First-principles data

| Compound | Symmetry | Case | experiment | Functional | Remark | Result |
|---|---|---|---|---|---|---|
| trigonal HfAl4C4 | No. 164 | at 600 K | - | r2SCAN | metallic, and in good metals electrons carry most of the heat; by r2SCAN, their part is 6.7 W/(m K) at 300 K; the lattice part leaves out scattering by electrons, so may be too high | κ_L along a 10 W/m-K; b-axis lattice thermal conductivity 10 W/m-K; lattice thermal conductivity along the c axis 2.8 W/m-K |
| cubic tungsten(IV) oxide | No. 225 | - | WO2 (P21/c): formation enthalpy = -562.8 kJ/mol | WC | - | formation energy per atom -1.50 eV/atom |